## ZnMgPb3Te5 (space group #160)
DFT (PBEsol) results
mean atomic volume: 29.6 Å^3/atom